Computed values

With r²SCAN+U, we obtain for MnMg2O3 in P-3m1 a bulk modulus of 164 GPa.
Calculations on AgIn2S4 in Fd-3m with r2SCAN yield a shear modulus of 10.1 GPa, a Young's modulus of 29.0 GPa, a Poisson ratio of 0.43, a density of 4.89 g/cm³, a hydrostatic bulk modulus of 70.7 GPa and a universal anisotropy index of 1.7.
With r2SCAN, we obtain for Sc3Ru2Cu in Cmmm a mean Bader basin volume (Sc) of 10.4 Å³, a mean Bader basin volume (Ru) of 23.7 Å³ and a mean Bader basin volume (Cu) of 20.0 Å³.
With r²SCAN+U+rVV10, we obtain for CrMnKCl6 in P-31c an energy above hull of 18 meV/atom and a density of 2.53 g/cm³.
With r²SCAN+D3(BJ), we obtain for Zr2SSe2Te in P3m1 a lowest optical phonon at the zone centre (negative if imaginary) of 24.87 cm⁻¹.
With r²SCAN+rVV10, we obtain for Zn2SiSe4 in I-4 a calculated band gap of 2.29 eV.
Calculations on interstitial Ru in Dy2O3 in Ia-3 with r²SCAN with HSE06 band edges (remark: further charges may be stable; 4f levels left out) yield a transition level above valence band (+4/+3) of 0.65 eV, a transition level below conduction band (+4/+3) of 4.83 eV, a transition level above valence band (+3/+2) of 1.48 eV, a transition level below conduction band (+3/+2) of 4.00 eV, a transition level above valence band (+2/+1) of 3.56 eV and a transition level below conduction band (+2/+1) of 1.92 eV.
Calculations on AuAlSe2 in I-42m with r²SCAN+rVV10 yield an energy above hull of 91 meV/atom, a cohesive energy of 3.79 eV/atom, a density of 6.25 g/cm³ and a formation energy with spin-orbit coupling of -0.543 eV/atom.
Calculations on AuAgNa2S2 in P-6m2 with PBEsol yield a lowest optical phonon at the zone centre (negative if imaginary) of 40.38 cm⁻¹.
With HSEsol, we obtain for ZrSiTe in P4/nmm a calculated band gap of 0.00 eV.
With r²SCAN, at 300 K with vibrations, we obtain for Al3Ni4Mn in R-3m a volume at 300 K with vibrations by r2SCAN of 12.00 Å³ per atom.
Calculations on AlRu2Ce2 in Cmce with r2SCAN yield a field gradient Vzz (Ru) of 19.2 ×10²¹ V/m², a field gradient's asymmetry (Ru) of 0.53, a quadrupole coupling size (Ru) of 213 MHz, a highest NQR line (Ru) of 61.0 MHz, a field gradient Vzz (Al) of -3.66 ×10²¹ V/m² and a field gradient's asymmetry (Al) of 0.89.
Calculations on Y3Mg2Ir2PtZn in Amm2 with r2SCAN yield a mean Bader basin volume (Y) of 15.5 Å³, a mean Bader basin volume (Mg) of 6.7 Å³, a mean Bader basin volume (Ir) of 34.6 Å³, a mean Bader basin volume (Pt) of 35.5 Å³ and a mean Bader basin volume (Zn) of 16.5 Å³.
Calculations on GaPdMg3 in Pmmn with r2SCAN yield a states at the Fermi level of 0.33 per eV per atom.
With PBEsol, we obtain for BiCa2I in R-3m a lowest optical phonon at the zone centre (negative if imaginary) of 46.09 cm⁻¹.
Calculations on Bi2InSbSe6 in Pm with PBEsol (remark: doubtful) yield a static dielectric constant of 48.4.
Calculations on PdTeCl2 in P-1 with r²SCAN+rVV10 yield a volume of 24.2 Å³ per atom.
With r²SCAN+rVV10, we obtain for melt-quenched amorphous HfZrON (29.6 at.% Hf, 4.4 at.% Zr, 62 at.% O and 4 at.% N) (remark: a learned potential made the glass; this method failed its lab check; its conductivities tend to be low) a Allen-Feldman thermal conductivity (600 K) of 0.989 W/(m K).
Calculations on Fm-3m PbSe(110)/Pnma La2TiO5(001) with r²SCAN+rVV10 yield a work of separation of 0.72 J/m², a shortest distance across of 2.23 Å and an interface dipole of 0.96 eV.
With HSE06, we obtain for Zn2PbO3 in Immm (10 GPa) a calculated band gap of 2.78 eV.
Calculations on Fe4TiHf in F-43m with r2SCAN yield a field gradient Vzz (Hf) of 0.00 ×10²¹ V/m², a field gradient Vzz (Ti) of 0.00 ×10²¹ V/m², a field gradient Vzz (Fe) of -5.99 ×10²¹ V/m² and a field gradient's asymmetry (Fe) of 0.00.
Calculations on NiSe2O5 (nickel(II) diselenite) in C2/c with LDA yield a largest spin moment on one atom of 1.538 μB.
With r2SCAN, we obtain for Sn3Pt4Ba2Ge in P-4m2 a mean Bader basin volume (Ba) of 25.0 Å³, a mean Bader basin volume (Pt) of 26.1 Å³, a mean Bader basin volume (Sn) of 20.7 Å³ and a mean Bader basin volume (Ge) of 18.8 Å³.
With r²SCAN+U, we obtain for a random substitutional alloy of LaTi0.875Sc0.125O3 in Pnma a mean nearest neighbour distances (Ti–O) of 2.05 Å and a mean nearest neighbour distances (Sc–O) of 2.09 Å.